With BEEF-vdW, we obtain for Co2 Pt1 Ti1 in P4/mmm, tetragonal a cell volume (4 atoms) of 52.35 Å³ and a volume per atom of 13.09 Å³.

Calculations on NbO2 in Pbca with PET-OMAD-S (machine-learned potential) yield a cell volume (24 atoms) of 277.3 Å³.

Calculations on Co2 Lu2 O7 in Fd-3m, cubic with r²SCAN yield a cell volume (88 atoms) of 913.4 Å³ and a volume per atom of 10.38 Å³.

Calculations on Al2 Mo1 Pt1 in P4/mmm, tetragonal with rev-vdW-DF2 yield a cell volume (4 atoms) of 58.69 Å³.

With r²SCAN, we obtain for C2 Gd1 in I4/mmm, tetragonal (remark: not the ground state) a cell volume (Z = 2) of 86.81 Å³.

Calculations on Cl2 F2 Rb1 Sc1 in P4/mmm, tetragonal with SCAN+rVV10 yield a cell volume (6 atoms) of 136.9 Å³.

With vdW-DF3-opt1, we obtain for Ga3 In3 S3 Se2 Te1 in P31m, trigonal a cell volume of 313.1 Å³ and a number of atoms in the cell of 12.

With SevenNet-l3i5+D3(BJ) (machine-learned potential), we obtain for ThZrN2I2 in P4mm a cell volume (6 atoms) of 144.2 Å³.

Calculations on Mg5 S1 Te4 in R3m, rhombohedral with PET-OMat-S (machine-learned potential) yield a cell volume (hexagonal axes) of 961.6 Å³ and a number of formula units Z of 3.

Calculations on Ag3 Ti2 in C2/m, monoclinic with EAM (force field) yield a cell volume of 175.5 Å³ and a number of atoms in the cell of 10.

With r²SCAN, we obtain for Co6SiGe3 in Cm a cell volume of 243.6 Å³ and a number of formula units Z of 2.

Calculations on Pt1 Re1 Se2 Te2 in Pm, monoclinic with r2SCAN+rVV10 yield a cell volume of 139.3 Å³ and a number of formula units Z of 1.

Calculations on Cs1 Cu1 Se1 in P21/m, monoclinic with HSE yield a cell volume (Z = 2) of 227.0 Å³.

With GGA-PBEsol, we obtain for NaInSbH in P63mc a cell volume of 193.6 Å³ and a number of atoms in the cell of 8.

With MACE-MPA-0+D3(BJ) (machine-learned potential), we obtain for Ba1 O6 Sr1 Zr2 in Cmcm, orthorhombic a cell volume of 586.4 Å³ and a number of atoms in the cell of 40.

With r²SCAN, we obtain for Ca2 Cl7 Cs3 in I4/mmm, tetragonal a cell volume of 815.0 Å³ and a number of formula units Z of 2.

With DFT-LDA, we obtain for Al1 As1 B1 N1 in P-6m2, hexagonal a cell volume of 65.47 Å³ and a number of atoms in the cell of 4.

With PBE+U, we obtain for LiCuNiF4 in Imma a cell volume (Z = 4) of 328.2 Å³.

Calculations on Ir2 Sb1 Sn1 in Pmmn, orthorhombic with r²SCAN yield a cell volume (Z = 2) of 155.6 Å³.

Calculations on Ag1 Al3 Fe1 Ni3 in P4mm, tetragonal with PET-OMat-S (machine-learned potential) yield a cell volume of 99.80 Å³, a number of formula units Z of 1 and a volume per atom of 12.48 Å³.

Calculations on C4 Si3 Ta1 in P3m1, trigonal with GGA-PBEsol yield a cell volume (16 atoms) of 180.0 Å³.

With AM05, we obtain for Ag1 Ba1 Sb1 Sr1 in F-43m, cubic a cell volume of 524.1 Å³ and a number of atoms in the cell of 16.

With GGA-PBEsol, we obtain for Co1 Pd2 Sc4 Zn1 in R-3m, rhombohedral a cell volume (hexagonal axes) of 405.2 Å³, a number of formula units Z of 3 and a volume per atom of 16.88 Å³.

Calculations on Au6 Cu3 Zn2 in P-1, triclinic with r²SCAN yield a cell volume (Z = 1) of 168.1 Å³.